First-principles data

1. Li$_2$MgSnTe$_4$ in No. 121: HSE06 calculated E$_g$ 1.79 eV